First-principles data

Compound & Symmetry & Functional & HSE06+SOC band gap of the bands used (negative for band overlap) [eV] \\
\hline
rock-salt CdS & Fm-3m & r2SCAN's bands fitted to HSE06's (with spin-orbit coupling) & 1.23 \\